DFT results

| formula | space group | method | result |
|---|---|---|---|
| Pb₃CrO₆ | Cmc2₁, no. 36 | r2SCAN | conventional cell volume 693.6 Å³; number of formula units Z 4 |
| Cs₂CrO₄ | Pnma, no. 62 | PBE+D3 | cell volume 604.2 Å³; number of atoms in the cell 28 |
| LiTi2VS4 | P-3m1 | r2SCAN | cell volume (8 atoms) 126.4 Å³ |
| Re₂Be₄C₃ | P6₃/mmc, no. 194 | r2SCAN | volume of the conventional unit cell (Z = 2) 148.9 Å³ |
| Sr₂HfO₄ | P4₂/ncm, no. 138 | r2SCAN0 | unit cell volume (Z = 4) 421.4 Å³ |
| BaRh | P6₃/mmc, no. 194 | MACE-MPA-0 (machine-learned potential) | cell volume V 125.9 Å³; number of atoms in the cell 4; volume per atom 31.47 Å³ |
| Sc6TeSe | Amm2 | SevenNet-l3i5 (machine-learned potential) | unit cell volume 368.0 Å³; number of formula units Z 2 |
| MgAg₂SiS₄ | I-42m, no. 121 | vdW-DF2 | cell volume 385.0 Å³; number of formula units Z 2 |
| Nb2Cr3 | I4/mmm | PBEsol | unit cell volume 137.1 Å³; number of atoms in the cell 10; volume per atom 13.71 Å³ |
| Mg₃Sb₂ | Pn-3m, no. 224 | SCAN | cell volume V (Z = 2) 288.7 Å³ |
| AgBSe2 | P-1 | HSE06+D3 | volume of the conventional unit cell (8 atoms) 200.4 Å³ |
| TiNbO₄ | Cmmm, no. 65 | r2SCAN | volume of the unit cell 133.8 Å³; number of formula units Z 2 |